Calculated properties

formula; symmetry; system; theory; frequency below which phonons contribute 50% of κ_L in 100 nm grains [cm^-1]; frequency below which phonons contribute 90% of κ_L in 100 nm grains [cm^-1]
LiNdP4O12; C2/c; temp. 600 K; DFT (r2SCAN); 61; 559
AlVO3; P2_1/m; temp. 600 K; r2SCAN+U; 147; 379